r²SCAN run on Cs3SrPb2F9 (space group P-3m1, #164) finished: calculated least direct gap with spin-orbit coupling = 3.65 eV
r²SCAN run on NiAs-type rhodium monotelluride, copper dissolved at low concentration (remark: it replaces Te) finished: heat of solution at saturation = 0.36 eV, change of volume = -12.0 Å³ per solute atom
r2SCAN+U+rVV10 shifted to the HSE06 gap run on AgCrSnCl6 (space group P312, #149) finished: refractive index at 589 nm (across c) = 2.32, refractive index at 589 nm (along c) = 2.37
r²SCAN run on CsOs(PO4)2 (space group P-3) finished: energy of formation = -2.0 eV/atom